{"compound": "Ag3TaTe4", "space_group": "P-43m", "method": "hybrid DFT (HSE06)", "average volume per atom [Å³ per atom]": 34.5}
{"compound": "CuAuSnTe3", "space_group": "Cc", "method": "hybrid DFT (HSE06)", "average volume per atom [Å³ per atom]": 30.9}
{"compound": "6R-PbI2", "space_group": "R-3m", "method": "vdW-DF-cx", "crystal density [g/cm3]": 6.08, "energy above the convex hull of competing phases [meV/atom]": -609, "experiment": "PbI2 (hexagonal, layered, P-3m1): density 6.2 g/cm³"}
{"compound": "2H-tungsten ditelluride", "system": "atomically thin sheet, 3 layers", "method": "rev-vdW-DF2", "cleavage energy [J m⁻²]": 0.35}
{"compound": "Al3Cu", "space_group": "Pm-3m", "method": "DFT (PBE)", "electronic DOS in a window of about ±0.4 eV centered on the Fermi energy [states/eV per atom]": 0.347}
{"compound": "Hf2Ga7", "space_group": "P4/mmm", "method": "DFT (PBE)", "crystal density [g/cm3]": 8.80, "cohesive energy per atom [eV per atom]": 3.77, "density of states at the Fermi energy [per eV per atom]": 0.36}
{"compound": "CaCo2Si2", "space_group": "I4/mmm", "method": "r2SCAN+rVV10", "E_f [eV per atom]": -0.56}
{"compound": "HMn2NaO4", "space_group": "P2_1/m", "system": "double counting: following, kelvin: 600", "method": "PBEsol+DMFT at 600 K", "smaller of the magnetic-ion shares of the valence and conduction band edge states in DMFT, taken as 0 when no gap exists or a wide band sets it [%]": 65}
{"compound": "TiMo3", "space_group": "P4/mmm", "method": "PET-MAD-S 1.6 (machine-learned potential)", "Hill shear modulus [GPa]": 76.59, "Young's modulus E in the Hill approximation [GPa]": 198.2, "elastic constant C11 [GPa]": 296.5, "elastic constant C12 [GPa]": 99.81, "elastic constant C13 [GPa]": 100.1, "elastic constant C33 [GPa]": 251.4}
{"compound": "B4OsRe", "space_group": "Pmma", "method": "DFT (r2SCAN)", "crystal density [g/cm3]": 12.88, "energy above the convex hull of competing phases [meV/atom]": -32, "cohesive energy per atom [eV per atom]": 7.11, "density of states at the Fermi energy [per eV per atom]": 0.13}
{"compound": "BaBi2O9Sb2", "space_group": "I4/mmm", "method": "DFT (r2SCAN)", "average volume per atom [Å³ per atom]": 13.7}
{"compound": "MoSb2SiTi4", "space_group": "I4/mcm", "system": "(101) surface", "method": "DFT (r2SCAN)", "surface energy per unit area [J m⁻²]": 1.57}
{"compound": "CaThGa4", "space_group": "P6/mmm", "method": "DFT (r2SCAN)", "r2SCAN electron-phonon resistivity at 300 K in the lowest-resistivity direction [μΩ-cm]": 44.70, "r2SCAN electrical resistivity anisotropy ratio (max/min)": 1.81, "phonon-limited resistivity at 77 K from the Ziman formula (r2SCAN) [μΩ-cm]": 11.01, "r2SCAN relative temperature coefficient of the electron-phonon resistivity, d(ln ρ)/dT, at 300 K [% per K]": 0.345, "electron transport lifetime τtr at 300 K (Drude model, r2SCAN) [fs]": 8.1, "unscreened plasma frequency ωp from the r²SCAN functional [eV]": 3.40}
{"compound": "GeSSe", "space_group": "P3m1", "method": "r2SCAN+D3(BJ)", "calculated band gap [eV]": 0.35}
{"compound": "zinc oxide (ZnO)", "method": "PBEsol+D3", "calculated band gap [eV]": 0.95, "experiment": "band gap 3.2 eV (300 K)"}
{"compound": "divanadium hydride (V2H)", "space_group": "Ibam", "method": "DFT (r2SCAN)", "E_f [eV per atom]": -0.17}